Task: estimate the r²SCAN+rVV10 result for TaSe4At (No. 2).
Answer: mean Bader basin volume (Ta) 12.7 Å³, mean Bader basin volume (Se) 28.0 Å³ and mean Bader basin volume (At) 46.1 Å³

Q: What does r²SCAN+U give for Sr2YFe2AlO7 (Ima2)?
A: The mean Bader basin volume (Sr) is 16.7 Å³, the mean Bader basin volume (Y) is 12.6 Å³, the mean Bader basin volume (Fe) is 10.6 Å³, the mean Bader basin volume (Al) is 3.6 Å³ and the mean Bader basin volume (O) is 14.8 Å³.

Q: What does DFT (r2SCAN) give for Mg3Rh2In7 (No. 15)?
A: The mean Bader basin volume (Mg) is 8.1 Å³, the mean Bader basin volume (Rh) is 27.6 Å³ and the mean Bader basin volume (In) is 26.5 Å³.

Task: estimate the DFT (r2SCAN) result for Ba2Zn3Sn4Ge (No. 115).
Answer: mean Bader basin volume (Ba) 27.9 Å³, mean Bader basin volume (Zn) 19.9 Å³, mean Bader basin volume (Sn) 30.5 Å³ and mean Bader basin volume (Ge) 24.8 Å³

Task: estimate the r²SCAN+U result for CoTaO4 (No. 12).
Answer: mean Bader basin volume (Co) 7.2 Å³, mean Bader basin volume (Ta) 9.7 Å³ and mean Bader basin volume (O) 13.1 Å³

Q: What does DFT (r2SCAN) give for LaAu2Sn2 (P21/m)?
A: The mean Bader basin volume (La) is 24.3 Å³, the mean Bader basin volume (Au) is 26.1 Å³ and the mean Bader basin volume (Sn) is 23.0 Å³.

Task: estimate the DFT (r2SCAN) result for Ga7Al3 (C2/m).
Answer: mean Bader basin volume (Ga) 18.3 Å³ and mean Bader basin volume (Al) 14.0 Å³

Task: estimate the DFT (r2SCAN) result for Ni2RhZn (No. 65).
Answer: mean Bader basin volume (Ni) 11.1 Å³, mean Bader basin volume (Rh) 14.7 Å³ and mean Bader basin volume (Zn) 10.8 Å³

Task: estimate the DFT (r2SCAN) result for V4InGeN2 (No. 187).
Answer: mean Bader basin volume (V) 9.8 Å³, mean Bader basin volume (In) 22.4 Å³, mean Bader basin volume (Ge) 19.4 Å³ and mean Bader basin volume (N) 10.3 Å³

Q: What does DFT (r2SCAN) give for LaAgZnAs2 (No. 156)?
A: The mean Bader basin volume (La) is 22.1 Å³, the mean Bader basin volume (Ag) is 20.9 Å³, the mean Bader basin volume (Zn) is 16.2 Å³ and the mean Bader basin volume (As) is 27.4 Å³.

Task: estimate the DFT (r2SCAN) result for Zr3Pd4Ga4 (No. 71).
Answer: mean Bader basin volume (Zr) 14.7 Å³, mean Bader basin volume (Pd) 20.0 Å³ and mean Bader basin volume (Ga) 15.7 Å³

Task: estimate the DFT (r2SCAN) result for SrMgSbF (P4/nmm).
Answer: mean Bader basin volume (Sr) 18.9 Å³, mean Bader basin volume (Mg) 7.1 Å³, mean Bader basin volume (Sb) 53.1 Å³ and mean Bader basin volume (F) 15.1 Å³

Task: estimate the r²SCAN+rVV10 result for Ba2Ac2Te5 (Cmce).
Answer: mean Bader basin volume (Ba) 29.6 Å³, mean Bader basin volume (Ac) 26.5 Å³ and mean Bader basin volume (Te) 46.6 Å³

Task: estimate the DFT (r2SCAN) result for Sm2ReO5 (No. 85).
Answer: mean Bader basin volume (Sm) 14.9 Å³, mean Bader basin volume (Re) 12.4 Å³ and mean Bader basin volume (O) 13.0 Å³

Task: estimate the r²SCAN+rVV10 result for Ba2SiS4 (No. 40).
Answer: mean Bader basin volume (Ba) 27.6 Å³, mean Bader basin volume (Si) 5.8 Å³ and mean Bader basin volume (S) 33.7 Å³

Task: estimate the r²SCAN+rVV10 result for C15H13FN2O3 (P-1).
Answer: mean Bader basin volume (C) 9.5 Å³, mean Bader basin volume (H) 5.5 Å³, mean Bader basin volume (O) 16.4 Å³, mean Bader basin volume (N) 11.8 Å³ and mean Bader basin volume (F) 16.3 Å³

Q: What does DFT (r2SCAN) give for RhPdAuBi (F-43m)?
A: The mean Bader basin volume (Rh) is 16.8 Å³, the mean Bader basin volume (Pd) is 16.3 Å³, the mean Bader basin volume (Au) is 18.8 Å³ and the mean Bader basin volume (Bi) is 19.0 Å³.

Task: estimate the r²SCAN+rVV10 result for Ti2Te3 (No. 167).
Answer: mean Bader basin volume (Ti) 11.6 Å³ and mean Bader basin volume (Te) 35.3 Å³

Q: What does r²SCAN+rVV10 give for Zn2SbBr (No. 122)?
A: The mean Bader basin volume (Zn) is 18.8 Å³, the mean Bader basin volume (Sb) is 38.4 Å³ and the mean Bader basin volume (Br) is 35.1 Å³.

Task: estimate the DFT (r2SCAN) result for Lu5GaS9 (P-1).
Answer: mean Bader basin volume (Lu) 13.7 Å³, mean Bader basin volume (Ga) 13.0 Å³ and mean Bader basin volume (S) 30.7 Å³

Task: estimate the r²SCAN+rVV10 result for SrTe2 (No. 140).
Answer: mean Bader basin volume (Sr) 20.1 Å³ and mean Bader basin volume (Te) 41.6 Å³

Task: estimate the r²SCAN+rVV10 result for Rb6NbI12 (No. 148).
Answer: mean Bader basin volume (Rb) 29.8 Å³, mean Bader basin volume (Nb) 14.3 Å³ and mean Bader basin volume (I) 55.3 Å³

Q: What does DFT (r2SCAN) give for MgIn2S4 (No. 227)?
A: The mean Bader basin volume (Mg) is 6.7 Å³, the mean Bader basin volume (In) is 14.9 Å³ and the mean Bader basin volume (S) is 30.3 Å³.

Q: What does DFT (r2SCAN) give for Ca2Ag3AlSn4 (P-4m2)?
A: The mean Bader basin volume (Ca) is 15.9 Å³, the mean Bader basin volume (Ag) is 24.8 Å³, the mean Bader basin volume (Al) is 14.0 Å³ and the mean Bader basin volume (Sn) is 30.3 Å³.

Q: What does DFT (r2SCAN) give for YVO4 (No. 141)?
A: The mean Bader basin volume (Y) is 12.0 Å³, the mean Bader basin volume (V) is 7.4 Å³ and the mean Bader basin volume (O) is 15.1 Å³.

Task: estimate the DFT (r2SCAN) result for SrIr2GeSi (I4mm).
Answer: mean Bader basin volume (Sr) 17.1 Å³, mean Bader basin volume (Ir) 22.2 Å³, mean Bader basin volume (Ge) 17.5 Å³ and mean Bader basin volume (Si) 13.1 Å³

Q: What does DFT (r2SCAN) give for CsCl-type CaPd (Pm-3m)?
A: The mean Bader basin volume (Ca) is 13.5 Å³ and the mean Bader basin volume (Pd) is 29.5 Å³.

Task: estimate the DFT (r2SCAN) result for γ-BiB3O6.
Answer: mean Bader basin volume (Bi) 17.8 Å³, mean Bader basin volume (B) 1.1 Å³ and mean Bader basin volume (O) 11.6 Å³

Task: estimate the r²SCAN+rVV10 result for C16H14S4 (No. 14).
Answer: mean Bader basin volume (C) 10.6 Å³, mean Bader basin volume (H) 6.2 Å³ and mean Bader basin volume (S) 28.0 Å³

Q: What does r²SCAN+rVV10 give for EuSn2Br6 (R-3m)?
A: The mean Bader basin volume (Eu) is 20.8 Å³, the mean Bader basin volume (Sn) is 24.1 Å³ and the mean Bader basin volume (Br) is 39.4 Å³.

Task: estimate the DFT (r2SCAN) result for Y2Ni4CuGe3 (No. 115).
Answer: mean Bader basin volume (Y) 14.8 Å³, mean Bader basin volume (Ni) 14.6 Å³, mean Bader basin volume (Cu) 13.9 Å³ and mean Bader basin volume (Ge) 17.8 Å³

Task: estimate the r²SCAN+U result for CaMg14TiO16 (P4/mmm).
Answer: mean Bader basin volume (Ca) 9.7 Å³, mean Bader basin volume (Mg) 4.6 Å³, mean Bader basin volume (Ti) 9.6 Å³ and mean Bader basin volume (O) 14.3 Å³